First-principles data

HfSnO4 (space group Pnc2) / r²SCAN / average bond length from Hf to its 6 closest atoms: 2.096 angstrom
HfV2S2Se3Te (space group Cm) / r2SCAN+D3(BJ) / average bond length from Hf to its 6 closest atoms: 2.622 angstrom / average bond length from V to its 6 closest atoms: 2.519 angstrom